At the r2SCAN level, MoNb2TaTi in P21/m, monoclinic shows a n(Mo 4d) per atom summed over filled states of 5.4 and an occupied Mo 4d band centre relative to EF of -1.93 eV.

According to r2SCAN, Co2Ca4SrN4 in P4/ncc, tetragonal has a n(Co 3d) per atom summed over filled states of 7.6, an occupied Co 3d band center relative to the valence band maximum of -1.75 eV, a n(N 2p) per atom summed over filled states of 4.7 and an occupied N 2p band center relative to the valence band maximum of -2.37 eV.

At the r2SCAN+rVV10 level, C7H2F5NO in P21/c shows a n(C 2p) per atom summed over filled states of 2.3, an occupied C 2p band center relative to the valence band maximum of -5.74 eV, a n(H 1s) per atom summed over filled states of 0.5, an occupied H 1s band center relative to the valence band maximum of -7.46 eV, a n(O 2p) per atom summed over filled states of 4.7 and an occupied O 2p band center relative to the valence band maximum of -2.61 eV.

At the r2SCAN level, Mg2PdPt3Si4 in P-4m2 shows a n(Pd 4d) per atom summed over filled states of 9.3, an occupied Pd 4d band centre relative to EF of -4.52 eV, a n(Pt 5d) per atom summed over filled states of 9.0, an occupied Pt 5d band centre relative to EF of -4.85 eV, a n(Si 3p) per atom summed over filled states of 3.1 and an occupied Si 3p band centre relative to EF of -4.57 eV.

According to r2SCAN, Pt2TaTi in Cmmm, orthorhombic has a n(Ti 3d) per atom summed over filled states of 2.9, an occupied Ti 3d band centre relative to EF of -2.08 eV, a n(Ta 5d) per atom summed over filled states of 4.0, an occupied Ta 5d band centre relative to EF of -2.83 eV, a n(Pt 5d) per atom summed over filled states of 8.8 and an occupied Pt 5d band centre relative to EF of -4.33 eV.

At the r2SCAN+rVV10 level, C8H8OS in P21/c, monoclinic shows a n(C 2p) per atom summed over filled states of 2.8, an occupied C 2p band center relative to the valence band maximum of -5.21 eV, a n(H 1s) per atom summed over filled states of 0.7, an occupied H 1s band center relative to the valence band maximum of -5.56 eV, a n(O 2p) per atom summed over filled states of 4.6 and an occupied O 2p band center relative to the valence band maximum of -3.01 eV.

At the r2SCAN level, Ga2ZnMgSr in I-4m2, tetragonal shows a n(Zn 3d) per atom summed over filled states of 10, an occupied Zn 3d band centre relative to EF of -7.15 eV, a n(Ga 4s) per atom summed over filled states of 1.5, an occupied Ga 4s band centre relative to EF of -6.22 eV, a n(Ga 4p) per atom summed over filled states of 3.2 and an occupied Ga 4p band centre relative to EF of -1.94 eV.

At the r2SCAN level, BiPd6Sb in Pmma, orthorhombic shows a n(Pd 4d) per atom summed over filled states of 9.4, an occupied Pd 4d band centre relative to EF of -2.80 eV, a n(Bi 6s) per atom summed over filled states of 1.7, an occupied Bi 6s band centre relative to EF of -11.42 eV, a n(Bi 6p) per atom summed over filled states of 3.0 and an occupied Bi 6p band centre relative to EF of -4.36 eV.

At the r2SCAN level, Sr2ScUS6 in P21/c shows a n(Sc 3d) per atom summed over filled states of 1.6, a n(U 6d) per atom summed over filled states of 2.7, a n(U 5f) per atom summed over filled states of 2.8, an occupied U 5f band center relative to the valence band maximum of -0.90 eV, a n(S 3p) per atom summed over filled states of 4.8 and an occupied S 3p band center relative to the valence band maximum of -1.93 eV.

At the r2SCAN level, TiZrPb2O6 in I4mm, tetragonal shows a n(Pb 6s) per atom summed over filled states of 1.9, an occupied Pb 6s band center relative to the valence band maximum of -5.70 eV, a n(Pb 6p) per atom summed over filled states of 0.9, an occupied Pb 6p band center relative to the valence band maximum of -3.28 eV, a n(Zr 4d) per atom summed over filled states of 1.8 and an occupied Zr 4d band center relative to the valence band maximum of -3.51 eV.

According to r2SCAN, Ti4Pd3CaO12 in Im-3, cubic has a n(Pd 4d) per atom summed over filled states of 8.5, an occupied Pd 4d band center relative to the valence band maximum of -2.01 eV, a n(Ti 3d) per atom summed over filled states of 1.9, an occupied Ti 3d band center relative to the valence band maximum of -4.77 eV, a n(O 2p) per atom summed over filled states of 4.9 and an occupied O 2p band center relative to the valence band maximum of -4.13 eV.

According to r2SCAN, SnGaCa4N2 in Amm2, orthorhombic has a n(Ga 4s) per atom summed over filled states of 1.5, an occupied Ga 4s band centre relative to EF of -5.72 eV, a n(Ga 4p) per atom summed over filled states of 2.3, an occupied Ga 4p band centre relative to EF of -1.99 eV, a n(Sn 5s) per atom summed over filled states of 1.5 and an occupied Sn 5s band centre relative to EF of -7.16 eV.